formula  space group  functional  valence-band spin-splitting energy [meV]  k-linear spin-splitting coefficient of the valence band [eV Å]  magnitude of the conduction-band spin splitting [meV]  conduction band spin splitting parameter α_c [eV Å]
Sb3O7F  Cmmm  r2SCAN+SOC  0.00  0.00  0.00  0.00